Computed values

ordered Ta0.5Nb0.5 in Pm-3m by MS2 (remark: doubtful: it includes the strain energy of another functional's geometry) => ΔE_mix vs. Im-3m Nb and Im-3m Ta -2.279 meV per atom